According to r2SCAN + SOC, holes in LaIrSi-type BaPtAs (remark: The undoped crystal's own electrons and holes change the coefficient by 10 μV/K or more up to 10²¹ per cm³ at 300 K, up to 10²¹ at 600 K and up to 10²¹ at 900 K, and the second set's often at heavier doping and lower temperature too. Those values, of which some even have their sign reversed, hang on the overlap, and on giving electrons and holes the same relaxation time. r2SCAN can close a real gap. HSE06 gives these bands no gap) has an absolute Seebeck coefficient S(T = 300 K) at doping level N = 1e+18 cm⁻³ of 22 μV/K, an absolute Seebeck coefficient S(T = 300 K) at doping level N = 1e+19 cm⁻³ of 22 μV/K, an absolute Seebeck coefficient S(T = 300 K) at doping level N = 1e+20 cm⁻³ of 24 μV/K and an absolute Seebeck coefficient S(T = 300 K) at doping level N = 1e+21 cm⁻³ of 24 μV/K.